{"compound": "nickel ruthenium germanide Ni14RuGe", "space_group": "#38", "method": "r²SCAN", "closest Ni–Ni contact distance [angstrom]": 2.45, "minimum ruthenium–germanium bond distance d_min [angstrom]": 2.48}
{"compound": "BaAu2Ga3", "space_group": "P6/mmm", "method": "r²SCAN", "minimum gold–gallium bond distance d_min [angstrom]": 2.76, "minimum barium–gold bond distance d_min [angstrom]": 3.36}